Simulation summary

* PtAu₂O₅ (platinum gold oxide) (P2₁/c, monoclinic): r2SCAN+rVV10 unit cell volume (32 atoms) 408.6 Å³
* intermetallic Zr₆PdBi₂ (P6̄2m, hexagonal): SevenNet-0 (machine-learned potential) unit cell volume 207.8 Å³, number of atoms in the cell 9
* LaZnGa3 (I-4m2): r²SCAN unit cell volume 198.0 Å³, number of formula units Z 2
* intermetallic Fe₂AgAl₃ (P4/mmm, tetragonal): GGA-PBEsol unit cell volume (6 atoms) 77.56 Å³, volume per atom 12.93 Å³
* GaCrTe₃ (gallium chromium telluride) (R3m, rhombohedral): r2SCAN+rVV10 unit cell volume (hexagonal axes) 429.1 Å³, number of atoms in the cell 15
* rock-salt InAs (Fm-3m): GGA-PBEsol unit cell volume 180.4 Å³, number of atoms in the cell 8
* SrCa2Mg6Sb6 (P-31m): vdW-DF2 unit cell volume 465.7 Å³, number of atoms in the cell 15
* Cu₂CdSnS₃Se (Cc, monoclinic): PET-OMAD-S (machine-learned potential) unit cell volume 688.6 Å³, number of formula units Z 4